Simulation summary

[DFT-r2SCAN] perovskite lutetium chromite: net magnetic moment = 0.00 μB per formula unit
[DFT-r2SCAN] SmIr2B2 in Fddd (remark: 4f moments left out): net magnetic moment = 0.00 μB per formula unit